First-principles data

Q: What does optB88-vdW give for TaNb$_2$Sb$_3$ (Imm2, #44)?
A: The unit cell volume (24 atoms) is 529.1 Å³ and the volume per atom is 22.05 Å³.

Q: What does r²SCAN give for Sc$_3$Bi$_2$P (P-3m1, #164)?
A: The volume of the conventional unit cell is 144.1 Å³ and the number of atoms in the cell is 6.

Q: What does mBEEF give for CaMgPd$_2$O$_6$ (Amm2, #38)?
A: The unit cell volume (Z = 2) is 214.3 Å³ and the volume per atom is 10.72 Å³.

Task: estimate the PET-OMat-S (machine-learned potential) result for AgAuGa$_2$Se$_4$ (I-4, #82).
Answer: unit cell volume (Z = 2) 410.5 Å³ and volume per atom 25.66 Å³

Task: estimate the r²SCAN result for KLiPt (P6$_3$/mmc, #194).
Answer: conventional cell volume 148.3 Å³ and number of formula units Z 2

Q: What does r²SCAN give for FrNa$_2$Li$_2$CuP$_2$ (C2/m, #12)?
A: The cell volume is 403.1 Å³, the number of formula units Z is 2 and the volume per atom is 25.20 Å³.

Q: What does GGA-PBE give for InGaAsP (Pmm2)?
A: The cell volume is 99.94 Å³, the number of formula units Z is 1 and the volume per atom is 24.99 Å³.

Q: What does r²SCAN give for InGa$_3$Sb$_4$ (Pmm2, #25)?
A: The conventional cell volume is 242.8 Å³ and the number of formula units Z is 1.

Task: estimate the GGA-PBEsol result for Ti$_2$Mn$_3$Al (P6$_3$/mmc, #194).
Answer: unit-cell volume 153.8 Å³ and number of formula units Z 2

Task: estimate the GGA-PBE result for Zr3TiS8 (Amm2).
Answer: unit cell volume 484.8 Å³ and number of formula units Z 2

Task: estimate the HSE12 result for GaAl3N2As2 (Cmm2).
Answer: unit cell volume (16 atoms) 251.9 Å³

Task: estimate the r²SCAN result for HgZnTe2 (P-4m2).
Answer: unit cell volume 127.1 Å³ and number of atoms in the cell 4

Task: estimate the optB86b-vdW result for monoclinic BiAl₁₅As₁₆S₄₈ (Cm, No. 8).
Answer: cell volume (Z = 2) 3483 Å³

Task: estimate the r²SCAN result for HgS (P4$_2$/mnm, #136).
Answer: volume of the unit cell (Z = 4) 219.9 Å³

Task: estimate the r²SCAN result for Cu$_2$Se (Pn-3m, #224).
Answer: unit-cell volume 138.9 Å³ and number of atoms in the cell 6

Task: estimate the r²SCAN result for SrCa$_2$SiCl$_2$ (Immm, #71).
Answer: unit cell volume 337.1 Å³ and number of formula units Z 2